{"compound": "ordered Rb0.5K0.5AuSe0.5S0.5", "space_group": "Amm2", "method": "PET-MAD-S 1.6 (machine-learned potential)", "lowest optical phonon at the zone centre (negative if imaginary) [cm⁻¹]": 32.50}
{"compound": "beta-cristobalite silica", "space_group": "I-42d", "method": "r²SCAN", "lowest optical phonon at the zone centre (negative if imaginary) [cm⁻¹]": 141.6}
{"compound": "magnesium hexafluorosilicate (MgSiF6)", "space_group": "Fm-3m", "method": "SevenNet-0 (machine-learned potential)", "lowest optical phonon at the zone centre (negative if imaginary) [cm⁻¹]": -59.66}
{"compound": "B1 calcium oxide", "system": "under +4.5% shear between [110] and [001]", "method": "r²SCAN", "lowest optical phonon at the zone centre (negative if imaginary) [cm⁻¹]": 287.8}
{"compound": "Nb5VMo2", "space_group": "C2", "system": "uniaxial strain ∥ [100]: -3%", "method": "r²SCAN", "lowest optical phonon at the zone centre (negative if imaginary) [cm⁻¹]": 152.7}
{"compound": "ZrPt2Se4Te2", "space_group": "P3m1", "method": "r2SCAN+D3(BJ)", "lowest optical phonon at the zone centre (negative if imaginary) [cm⁻¹]": 24.72}
{"compound": "SiGe3", "space_group": "R3m", "method": "LDA", "lowest optical phonon at the zone centre (negative if imaginary) [cm⁻¹]": 53.61}
{"compound": "MnCoZn4", "space_group": "P4/mmm", "system": "uniaxial strain ∥ [100]: -1%", "method": "GGA-PBEsol", "lowest optical phonon at the zone centre (negative if imaginary) [cm⁻¹]": 87.03}
{"compound": "Si5C", "space_group": "P3m1", "system": "keeping the Ge5C lattice", "method": "GGA-PBEsol", "lowest optical phonon at the zone centre (negative if imaginary) [cm⁻¹]": 111.9}
{"compound": "Cu3AsSe4", "space_group": "I-42m", "system": "under +1.5% shear between [110] and [001]", "method": "GGA-PBEsol", "lowest optical phonon at the zone centre (negative if imaginary) [cm⁻¹]": 61.56}
{"compound": "lithium thiogallate (LiGaS2)", "space_group": "I-42d", "method": "r²SCAN", "lowest optical phonon at the zone centre (negative if imaginary) [cm⁻¹]": 122.3}
{"compound": "cupric oxide (CuO)", "space_group": "P42/mmc", "system": "under biaxial strain of +4.5% in the (100) plane", "method": "optB88-vdW", "lowest optical phonon at the zone centre (negative if imaginary) [cm⁻¹]": 161.0}
{"compound": "ScZn5", "space_group": "F-43m", "method": "HISS", "lowest optical phonon at the zone centre (negative if imaginary) [cm⁻¹]": 80.51}
{"compound": "ordered In0.4Al0.6As", "space_group": "I-4m2", "system": "under 2 GPa", "method": "GGA-PBEsol", "lowest optical phonon at the zone centre (negative if imaginary) [cm⁻¹]": 45.28}
{"compound": "ZrMoN", "space_group": "P4/nmm", "system": "at 8 GPa", "method": "r²SCAN", "lowest optical phonon at the zone centre (negative if imaginary) [cm⁻¹]": 140.6}
{"compound": "Sc4Bi2AsTe", "space_group": "Cmmm", "method": "HSE", "lowest optical phonon at the zone centre (negative if imaginary) [cm⁻¹]": 63.48}
{"compound": "WP2", "space_group": "Cmc21", "method": "PET-OMAD-S (machine-learned potential)", "lowest optical phonon at the zone centre (negative if imaginary) [cm⁻¹]": 149.7}
{"compound": "CuSbSeTe", "space_group": "R-3m", "method": "PET-OMat-S+D3(BJ) (machine-learned potential)", "lowest optical phonon at the zone centre (negative if imaginary) [cm⁻¹]": 17.29}
{"compound": "Ni4InSb", "space_group": "C2/m", "method": "MACE-MPA-0 (machine-learned potential)", "lowest optical phonon at the zone centre (negative if imaginary) [cm⁻¹]": -46.00}
{"compound": "zinc orthovanadate (Zn3V2O8)", "space_group": "P-1", "method": "MACE-MPA-0 (machine-learned potential)", "lowest optical phonon at the zone centre (negative if imaginary) [cm⁻¹]": 69.63}
{"compound": "Ti4Nb7Mo", "space_group": "I4/mmm", "method": "SevenNet-l3i5 (machine-learned potential)", "lowest optical phonon at the zone centre (negative if imaginary) [cm⁻¹]": 60.61}
{"compound": "CsNa2TlCl4", "space_group": "P2/m", "method": "GGA-PBEsol", "lowest optical phonon at the zone centre (negative if imaginary) [cm⁻¹]": 32.05, "mean electronic relative permittivity": 3.083, "long-wavelength refractive index (mean over directions)": 1.756}
{"compound": "C2INO", "space_group": "P-1", "system": "under 4 GPa", "method": "HSE06+D3", "lowest optical phonon at the zone centre (negative if imaginary) [cm⁻¹]": 45.60}
{"compound": "NbRh5", "space_group": "Cmmm", "system": "under biaxial strain of -2.4% in the (001) plane", "method": "PET-OMAD-S (machine-learned potential)", "lowest optical phonon at the zone centre (negative if imaginary) [cm⁻¹]": 139.0}
{"compound": "PtSO4", "space_group": "I-4", "method": "PET-MAD-S 1.6 (machine-learned potential)", "lowest optical phonon at the zone centre (negative if imaginary) [cm⁻¹]": 166.0, "mean lattice thermal conductivity at 300 K [W/(m K)]": 20.82, "lattice thermal conductivity across the c axis at 300 K [W/(m K)]": 28.25, "lattice thermal conductivity along the c axis at 300 K [W/(m K)]": 5.967, "mean lattice thermal conductivity at 300 K with a single isotope of each element [W/(m K)]": 20.95}
{"compound": "Ba2CuNiO4", "space_group": "C2/m", "system": "under biaxial strain of -2% in the (001) plane", "method": "SevenNet-l3i5+D3(BJ) (machine-learned potential)", "lowest optical phonon at the zone centre (negative if imaginary) [cm⁻¹]": 62.93}
{"compound": "B2Sc3N5", "space_group": "R3m", "method": "r²SCAN", "lowest optical phonon at the zone centre (negative if imaginary) [cm⁻¹]": -218.3, "mean electronic relative permittivity": 6.912, "long-wavelength refractive index (mean over directions)": 2.629, "birefringence (extraordinary less ordinary index)": -0.124}
{"compound": "Cd3HgS4", "space_group": "Cmmm", "system": "on the lattice of Mg3HgS4", "method": "r²SCAN", "lowest optical phonon at the zone centre (negative if imaginary) [cm⁻¹]": -97.06}
{"compound": "K3MoO3F3", "space_group": "R3", "method": "MACE-MPA-0 (machine-learned potential)", "lowest optical phonon at the zone centre (negative if imaginary) [cm⁻¹]": 80.49}
{"compound": "NaSrInF6", "space_group": "P312", "method": "HSE", "lowest optical phonon at the zone centre (negative if imaginary) [cm⁻¹]": 81.74}
{"compound": "RbLaO2", "space_group": "P63/mmc", "method": "GGA-PBEsol", "lowest optical phonon at the zone centre (negative if imaginary) [cm⁻¹]": 36.67, "mean electronic relative permittivity": 3.870, "long-wavelength refractive index (mean over directions)": 1.967, "birefringence (extraordinary less ordinary index)": -0.157}
{"compound": "Sc2TiS4", "space_group": "Cmmm", "method": "HSE", "lowest optical phonon at the zone centre (negative if imaginary) [cm⁻¹]": 108.1}